DFT results

- cubic TiCoNiAl (F-43m): hybrid DFT (HSE06) computed single-spin-channel band gap 1.73 eV
- monoclinic Nd4Co3O10 (P2_1/c): hybrid DFT (HSE06) (remark: 4f levels left out) computed single-spin-channel band gap 3.16 eV
- rhombohedral CaPb2RuO6 (R-3): hybrid DFT (HSE06) computed single-spin-channel band gap 1.21 eV
- monoclinic CsCu2TcCl8 (C2/m): hybrid DFT (HSE06) computed single-spin-channel band gap 3.33 eV